Simulation summary

Crystal & Space group & System & Method & Remark & Result \\
\hline
monoclinic Y4TiO4Se4 & C2/m & electron carriers & r2SCAN + spin-orbit coupling & The undoped crystal's own electrons and holes change the coefficient by 10 μV/K or more up to 10¹⁸ per cm³ at 600 K and up to 10¹⁹ at 900 K, and the second set's often at heavier doping and lower temperature too. Those values hang on the gap, and on giving electrons and holes the same relaxation time. r2SCAN usually makes a gap too narrow. HSE06 gives these bands a gap of 1.18 eV & Seebeck coefficient at 300 K (doping 1e+18 per cm³) -555 μV/K; Seebeck coefficient at 300 K (doping 1e+19 per cm³) -359 μV/K; Seebeck coefficient at 300 K (doping 1e+20 per cm³) -177 μV/K; Seebeck coefficient at 300 K (doping 1e+21 per cm³) -9 μV/K \\
triclinic C15H18N4O2 & P-1 & - & HSE06 & - & calculated least direct gap 4.64 eV; calculated band gap with spin-orbit coupling 4.61 eV \\
Ta14AuS2 & R-3 & neutral Ta vacancy, site 18f at 0.03 0.76 0.12, Ta-rich & r2SCAN & - & defect formation energy 2.4 eV \\
rhombohedral CaSnTe2 & R-3m & - & r2SCAN & - & energy of formation -1.0 eV per atom \\
monoclinic Zn7Ga5 & C2/m & - & r2SCAN & - & nearest neighbours (Zn–Zn) 2.63 Å; nearest neighbours (Zn–Ga) 2.65 Å \\
MnPt(001)/ZnGa2Se4(100) contact & - & - & r2SCAN+rVV10 with HSE06 band edges & this method failed a lab check: a barrier's change between two metals on one substrate & electron barrier 1.27 eV; hole barrier 1.16 eV \\
orthorhombic CrSBr (chromium sulfide bromide) & Pmmn & - & r2SCAN+rVV10 & - & hole mass within layers 0.83 m_e; hole density of states mass 0.87 m_e; effective density of valence states at 300 K 2e+19 per cm³; distance to the next valence band of its spin 0.33 eV; distance to the valence top of the other spin 0.43 eV \\
tetragonal USbAs & P4/nmm & - & r2SCAN & - & permittivity at 633 nm (ε1) 2.2; permittivity at 633 nm (ε2) 19 \\
orthorhombic LaNiSn2 & Cmcm & - & MS-PBEl & - & density of states within about 0.2 eV of the Fermi level 0.471 states/eV per atom \\
trigonal ordered Hf0.75Zr0.25Sb0.5P0.5 & P3m1 & - & r2SCAN & - & permittivity at 633 nm (ε1) 3.3; permittivity at 633 nm (ε2) 14 \\
SrBi2Te4 & Cmcm & - & r2SCAN+rVV10 & - & distance to the next valence band 0.06 eV \\
MoCo5Pt6 & Immm & at 2 GPa & PBEsol & - & longest distance from Mo to its first shell of neighbours 2.668 Å; change in volume -0.746 % \\
monoclinic Np3HfZr2N6 & C2/m & - & r2SCAN & - & plasma frequency 2.26 eV; rms Fermi velocity 2.49 ×10⁵ m/s; resistivity times mean free path 25.8 ×10⁻¹⁶ Ω m²; lowest plasma frequency 2.02 eV; highest plasma frequency 2.42 eV; resistivity times mean free path along best axis 21.6 ×10⁻¹⁶ Ω m² \\
orthorhombic MnPtZn2 & Pmmn & - & r2SCAN & - & calculated band gap with spin-orbit coupling 0.00 eV \\
A-type praseodymium(III) oxide & - & - & r2SCAN & - & rms displacement along one axis at 298 K (Pr) 0.073 Å; rms displacement along one axis at 298 K (O) 0.092 Å \\
triclinic C28H37N3O9 & P1 & - & r2SCAN+rVV10 shifted to the HSE06 gap & - & refractive index at 589 nm (at 27° from a) 1.56; refractive index at 589 nm (at 48° from c) 1.84; refractive index at 589 nm (at 36° from b) 1.86 \\
rhombohedral MgZr(SO4)3 & R3c & - & r2SCAN & - & energy of formation -2.1 eV per atom \\
BaSi2O5 & C2/c & F on O's site, site 8f at 0.23 0.01 0.91 & r2SCAN with HSE06 band edges & - & transition level above valence band (+1/-1) 4.95 eV; transition level below conduction band (+1/-1) 1.62 eV \\
Ba2BiSnS5 & Cmc21 & - & r2SCAN+rVV10 & - & states at Fermi level with spin-orbit coupling 0.19 per eV per atom \\
tetragonal FeNi2Ir & I-4m2 & - & r2SCAN & - & sizes of spin moments (with spin-orbit coupling, Fe) 3.11 μB \\
Au2ZnCl4 & I-42m & - & HSE06 & - & lowest optical phonon at the zone centre (negative if imaginary) -39.01 cm⁻¹ \\
InGaAlSb3 & Cmc21 & - & PBEsol & without LO-TO splitting & top optical phonon 309 cm⁻¹ \\
Pd2SbTe2 & C2/m & - & r2SCAN & - & energy of formation -0.3 eV per atom \\
CoPt2Ni9 & P-3m1 & -1% biaxial strain in the (0001) plane & PBEsol & - & density of states within about 0.4 eV of the Fermi level 1.422 states/eV per atom; spin polarisation near the Fermi level -57.43 %; largest spin moment on one atom 1.869 μB; energy relative to the unstrained cell 3.511 meV/atom; mean in-plane stress, positive in tension -5.105 GPa \\
monoclinic Mg3Cd2HgTe6 & Cm & - & PET-MAD-S 1.6 (machine-learned potential) & - & shear modulus (Hill average) 12.42 GPa; Young's modulus (Hill average) 33.49 GPa; Poisson's ratio (Hill average) 0.348; longitudinal speed of sound in a polycrystal 3.244 km/s; transverse speed of sound in a polycrystal 1.567 km/s; elastic Debye temperature 161.0 K \\
trigonal AgNiIrF6 & P-31c & - & r2SCAN+U & - & calculated band gap 2.4 eV \\
monoclinic Mg3Si2 & C2/c & - & r2SCAN & - & volume 19 Å³ per atom \\
MgPtO3 & Cmcm & - & r2SCAN & - & energy above hull 80 meV/atom; cohesive energy 4.70 eV/atom; density 8.76 g/cm³; formation energy with spin-orbit coupling -1.530 eV/atom \\
trigonal SrRhSbO6 & P312 & - & r2SCAN + spin-orbit coupling & - & orbital moments (spins along c, O) 0.004 μB; orbital moments (spins along [1 −1 0], Rh) 0.094 μB \\
tetragonal Ta2NbIr & P4_2/mmc & - & r2SCAN & - & lattice constant a 5.160 Å; lattice constant c 5.110 Å \\
cubic magnesium silicide & - & - & r2SCAN & - & Frohlich coupling (hole) 0.35; Frohlich coupling (electron) 0.25 \\
hexagonal Ba3Fe2RhO9 & P6_3mc & - & r2SCAN+U & - & energy above hull 0.0 meV/atom; density 6.36 g/cm³ \\